First-principles data

r2SCAN+U run on CrBiBO5 (No. 15) finished: volume of the conventional unit cell = 330.2 Å³, number of formula units Z = 4
DFT (PBEsol) run on TaWCo3Ni3 (Amm2) finished: volume of the conventional unit cell = 183.6 Å³, number of formula units Z = 2
r2SCAN meta-GGA run on alpha2-AlTi3 finished: volume of the conventional unit cell = 132.5 Å³, number of atoms in the cell = 8
r2SCAN+U run on Hf4Fe3BaO12 (No. 204) finished: volume of the conventional unit cell (Z = 2) = 491.6 Å³, volume per atom = 12.29 Å³
DFT (PBEsol) run on Ni10In2Pb3Sn4Ge10 (Amm2) finished: volume of the conventional unit cell (58 atoms) = 1043 Å³
DFT (PBEsol) run on Ir2HfLa (No. 123) finished: volume of the conventional unit cell = 77.34 Å³, number of atoms in the cell = 4, volume per atom = 19.34 Å³
revPBE+D3(BJ) run on Hg4SSeTe2 (No. 6) finished: volume of the conventional unit cell = 247.9 Å³, number of formula units Z = 1
PET-MAD-S 1.6 (machine-learned potential) run on Zn2Hg2S3Se (No. 156) finished: volume of the conventional unit cell (8 atoms) = 188.4 Å³, volume per atom = 23.55 Å³
r2SCAN meta-GGA run on Na2Pb(BO3)2 (R-3) finished: volume of the conventional unit cell (hexagonal axes) = 374.2 Å³, number of formula units Z = 3
r2SCAN meta-GGA run on V2YB6 (No. 191) finished: volume of the conventional unit cell = 84.15 Å³, number of formula units Z = 1
r2SCAN meta-GGA run on CeNp5S6 (C2/m) finished: volume of the conventional unit cell = 547.2 Å³, number of atoms in the cell = 24
DFT (PBEsol) run on Lu4N2O3 (No. 12) finished: volume of the conventional unit cell = 257.0 Å³, number of formula units Z = 2
PBEsol+D3(BJ) run on AlGaHgS3Se (No. 1) finished: volume of the conventional unit cell = 152.7 Å³, number of atoms in the cell = 7
SevenNet-0 (machine-learned potential) run on chalcopyrite MgSiAs2 finished: volume of the conventional unit cell (Z = 4) = 386.2 Å³, volume per atom = 24.13 Å³
DFT (PBEsol) run on V3TiO8 (No. 10) finished: volume of the conventional unit cell = 118.1 Å³, number of formula units Z = 1
DFT (PBEsol) run on Ga5AlAs5P (P3m1) finished: volume of the conventional unit cell = 266.9 Å³, number of formula units Z = 1